Computed values

CrMnAlC (#164) was studied in DFT (r2SCAN), where its ⟨ε2^inter⟩ (800–2500 nm) equals 26.
HfTiZnIn (P4mm) was studied in DFT (r2SCAN), where its ⟨ε2^inter⟩ (800–2500 nm) equals 34.
Within DFT (r2SCAN), Ag2Au6Ge (#65) is found to have a ⟨ε2^inter⟩ (800–2500 nm) of 50.
Within r2SCAN+U, YPu3O8 (#166) is found to have a ⟨ε2^inter⟩ (800–2500 nm) of 2.5.
Mg3Ir4Si (#139) was studied in DFT (r2SCAN), where its ⟨ε2^inter⟩ (800–2500 nm) equals 8.5.
Within DFT (r2SCAN), Rh2FeSi (#139) is found to have a ⟨ε2^inter⟩ (800–2500 nm) of 16.
Within DFT (r2SCAN), Sc6Sn2Sb (#189) is found to have a ⟨ε2^inter⟩ (800–2500 nm) of 21.
ScHfGa2 (#38) was studied in DFT (r2SCAN), where its ⟨ε2^inter⟩ (800–2500 nm) equals 27.
La2YCBi (#123) was studied in r2SCAN+rVV10, where its ⟨ε2^inter⟩ (800–2500 nm) equals 19.
Sr3Zn2Ge2 (#12) was studied in DFT (r2SCAN), where its ⟨ε2^inter⟩ (800–2500 nm) equals 14.
Within DFT (r2SCAN), La4RuIr (#15) is found to have a ⟨ε2^inter⟩ (800–2500 nm) of 34.
Within DFT (r2SCAN), HfSnSb (#129) is found to have a ⟨ε2^inter⟩ (800–2500 nm) of 17.
Cu2TiAl (#194) was studied in DFT (r2SCAN), where its ⟨ε2^inter⟩ (800–2500 nm) equals 23.
Sc2ZrRu5B2 (#127) was studied in DFT (r2SCAN), where its ⟨ε2^inter⟩ (800–2500 nm) equals 44.
Within DFT (r2SCAN), Ca6IrAu (#163) is found to have a ⟨ε2^inter⟩ (800–2500 nm) of 34.
SrPd8Ga4 (#139) was studied in DFT (r2SCAN), where its ⟨ε2^inter⟩ (800–2500 nm) equals 41.
Co7Pd (#187) was studied in DFT (r2SCAN), where its ⟨ε2^inter⟩ (800–2500 nm) equals 36.
Within DFT (r2SCAN), TiAs2-type HfSb2 is found to have a ⟨ε2^inter⟩ (800–2500 nm) of 36.
Within DFT (r2SCAN), ZrOsGe (#189) is found to have a ⟨ε2^inter⟩ (800–2500 nm) of 24.
LaAuSi (#194) was studied in DFT (r2SCAN), where its ⟨ε2^inter⟩ (800–2500 nm) equals 28.
Within DFT (r2SCAN), Ti2Pd8Ge (#71) is found to have a ⟨ε2^inter⟩ (800–2500 nm) of 35.
Ca2Ir (#140) was studied in DFT (r2SCAN), where its ⟨ε2^inter⟩ (800–2500 nm) equals 18.
Within DFT (r2SCAN), La2Ni4Ga5 (#69) is found to have a ⟨ε2^inter⟩ (800–2500 nm) of 34.
ZrNiPd (#12) was studied in DFT (r2SCAN), where its ⟨ε2^inter⟩ (800–2500 nm) equals 28.